Calculated properties

Zn₃BeS₄ (space group R3m) was studied in Boltzmann equation in r2SCAN, where its ratio of κ_L in the most conductive direction to that in the least conductive at room temperature (Boltzmann transport, r²SCAN) equals 1.14, its worst-direction phonon thermal conductivity k_ph at room temperature (Boltzmann transport, r2SCAN) equals 16.86 W/mK, its mean phonon Γ/ω (r2SCAN, 300 K) equals 1.2 % and its lattice thermal conductivity (κ_xx + κ_yy + κ_zz)/3 at room temperature (r2SCAN, BTE) equals 18.48 W/mK.